Simulation summary

Task: estimate the r2SCAN+rVV10 result for amorphous Hf95Al5 oxynitride with 50% N (remark: a learned potential made the glass).
Answer: average Born effective charge of Al 2.99 e, average Born effective charge of Hf 4.83 e, average Born effective charge of N -3.30 e and average Born effective charge of O -2.72 e

Q: What does r2SCAN+rVV10 give for amorphous Al49Y29Hf22 oxide (remark: a learned potential made the glass)?
A: The average Born effective charge of Al is 2.80 e, the average Born effective charge of Hf is 4.62 e, the average Born effective charge of O is -2.15 e and the average Born effective charge of Y is 3.72 e.

Q: What does r2SCAN+rVV10 give for non-crystalline Si₀.₆₂Mg₀.₃₈O₀.₅₇N₀.₇ (remark: a learned potential made the glass)?
A: The average Born effective charge of Mg is 2.06 e, the average Born effective charge of N is -2.29 e, the average Born effective charge of O is -1.94 e and the average Born effective charge of Si is 3.10 e.

Q: What does r2SCAN+rVV10 give for amorphous Al80Mg15Si5 oxide (remark: a learned potential made the glass)?
A: The average Born effective charge of Al is 2.71 e, the average Born effective charge of Mg is 2.03 e, the average Born effective charge of O is -1.81 e and the average Born effective charge of Si is 3.11 e.

Q: What does r2SCAN+rVV10 give for non-crystalline Sn₀.₄₃In₀.₃₃Ga₀.₂₄O₁.₇₁₅ (remark: a learned potential made the glass)?
A: The average Born effective charge of Ga is 3.09 e, the average Born effective charge of In is 3.35 e, the average Born effective charge of O is -2.09 e and the average Born effective charge of Sn is 4.04 e.

Task: estimate the r2SCAN+rVV10 result for non-crystalline In₀.₂₈₅₇Zn₀.₁₄₂₉O₀.₅₇₁₄ (remark: a learned potential made the glass).
Answer: average Born effective charge of In 3.19 e, average Born effective charge of O -2.13 e and average Born effective charge of Zn 2.15 e

Task: estimate the r2SCAN+rVV10 result for non-crystalline TiO₂-HfO₂-Ta₂O₅ (28.4 mol% HfO₂ and 9.3 mol% Ta₂O₅, balance TiO₂) (remark: a learned potential made the glass).
Answer: average Born effective charge of Hf 5.42 e, average Born effective charge of O -2.59 e, average Born effective charge of Ta 6.31 e and average Born effective charge of Ti 5.15 e

Task: estimate the r2SCAN+rVV10 result for non-crystalline Al₂O₃-HfO₂-SiO₂ (37.5 mol% SiO₂ and 25 mol% Al₂O₃, balance HfO₂) (remark: a learned potential made the glass).
Answer: average Born effective charge of Al 2.87 e, average Born effective charge of Hf 4.47 e, average Born effective charge of O -1.95 e and average Born effective charge of Si 3.37 e